Calculations on tetragonal In2SnS in I-42d ((001) in-plane biaxial strain of -0.75%) with DFT-LDA yield a lowest zone-center optical phonon frequency (negative if imaginary) of 37.44 cm^-1.